When Ag1 C4 Ga1 N4 (space group P-43m, No. 215) is calculated with PET-OMat-S (machine-learned potential), the atomic volume is 24 Å3/atom.

When LaAgOSe (space group P4/nmm) (at 300 K) is calculated with r2SCAN meta-GGA, the a-axis lattice thermal conductivity is 2.4 W/(m·K), the lattice thermal conductivity along the b axis is 2.4 W/(m·K) and the lattice thermal conductivity along the c axis is 0.59 W/(m·K).

We ran HSE06 hybrid DFT on titanium dioxide (space group C2/m, No. 12) and found that its lowest q = 0 optical phonon frequency ν_opt (minus sign if imaginary) is 145.4 cm⁻¹.

We ran r2SCAN+rVV10 on BaSrPI (space group R3m) and found that its effective mass of conduction electrons within the a–b plane is 0.46 m0 and its electron effective mass along [001] is 0.48 m0.

We ran r2SCAN meta-GGA on F2 K1 Mg2 Na1 O10 Si4 (space group C2/m, No. 12) and found that its ν of the strongest IR band is 934 cm⁻¹, its highest infrared intensity among the vibrational modes is 2495 km/mol, its total IR intensity is 11423 km/mol and its maximum polar LO phonon wavenumber is 1144 cm⁻¹.

When HfZr2Ni4Bi2Sb2 (space group I-42m) is calculated with r2SCAN meta-GGA, the r.m.s. amplitude of thermal vibration of Bi along the c-axis at T = 298 K is 0.062 Å, the 298 K rms displacement ⟨u_⊥c²⟩^(1/2) of bismuth atoms is 0.080 Å, the r.m.s. amplitude of thermal vibration of Sb along the c-axis at T = 298 K is 0.078 Å and the 298 K rms displacement ⟨u_⊥c²⟩^(1/2) of antimony atoms is 0.063 Å.

We ran r2SCAN meta-GGA on the (100) surface of CaCu2Sn2 (space group C2/m) (ending in half a plane of Ca over Sn) and found that its E_surf is 0.8 J/m^2.

We ran r2SCAN meta-GGA on Eu2MgIrO6 (space group P21/c) and found that its N(EF) with SOC is 0.78 per eV per atom.

We ran HSE06 with spin–orbit coupling on holes in the valence band of Ba3 Ga2 O6 (space group I4/mmm, No. 139) and found that its Seebeck coefficient (1e+18 cm⁻³ doping, 600 K) is 716 uV/K, its Seebeck coefficient (1e+19 cm⁻³ doping, 600 K) is 518 uV/K, its Seebeck coefficient (1e+20 cm⁻³ doping, 600 K) is 324 uV/K and its Seebeck coefficient (1e+21 cm⁻³ doping, 600 K) is 156 uV/K.

When Al1 In1 Se6 Zn3 (space group R3, No. 146) is calculated with HSE06 hybrid DFT, the conduction-band effective mass is 0.17 m0.

We ran HSE06 hybrid DFT on Al3 Co2 Ni1 (space group P4/mmm, No. 123) and found that its atomic volume is 11 Å3/atom.

When Cr1 F7 La1 (space group P2_1/c, No. 14) is calculated with r2SCAN+U, the elastic constant C44 is 47.8 GPa, the elastic constant C55 is 32.7 GPa, the elastic constant C66 is 28.0 GPa, the elastic constant C15 is 16.7 GPa, the elastic constant C25 is -11.6 GPa and the elastic constant C35 is 4.5 GPa.

When Ag1 Al1 Cd2 Te4 (space group I-4, No. 82) (carriers: electrons) is calculated with a thermal average over PBEsol's bands (fitted to HSE06's, with spin-orbit coupling), the m*_cond (electrons, HSE06 bands) is 0.127 m0.

When Mg2 Nb1 O6 Sc1 (space group C2/m, No. 12) is calculated with DFT (PBEsol), the direction-averaged optical dielectric constant is 4.933 and the directionally averaged long-wavelength refractive index is 2.221.

When the 193Ir Mössbauer spectrum of Li6Ir2Ge (space group R-3m) is calculated with r2SCAN meta-GGA, the isomer shift at Ir nuclei with respect to a metallic Ir absorber is 1.30 mm/s.

When Br4 Eu1 K2 (space group Pbam, No. 55) is calculated with HSE06 hybrid DFT, the calculated electronic band gap is 3.2 eV.